First-principles data

compound, symmetry, case, functional, result
o-Zr3N4, -, "Pr dopant on a Zr site (PrZr), site 4c at 0.23 0.25 0.85, in equilibrium with the phases into which the crystal would decompose", r2SCAN with HSE06 band edges, formation energy in the 0 charge state with the Fermi level at the valence band maximum 2.99 eV; formation energy in the -1 charge state with the Fermi level at the valence band maximum 2.99 eV
Mg-Au-In-Sn compound Mg2Au4InSn, R-3m, -, DFT (r2SCAN), "gold 5d occupation number per atom 9.7; gold 5d band centre (filled states only, Fermi level at zero) -5.17 eV; indium 5s occupation number per atom 1.4; indium 5s band centre (filled states only, Fermi level at zero) -6.32 eV; indium 5p occupation number per atom 2.8; indium 5p band centre (filled states only, Fermi level at zero) -4.01 eV"
C10H4Cl2N2S, P-1, -, r2SCAN+rVV10, elastic modulus c44 12.5 GPa; elastic modulus c55 2.8 GPa; elastic modulus c66 2.5 GPa; elastic modulus c14 -0.3 GPa; elastic modulus c15 1.2 GPa; elastic modulus c16 0.2 GPa
Ti2SiAsTe2, P-4m2, -, HSE06+D3(BJ), heat of formation -0.8 eV/atom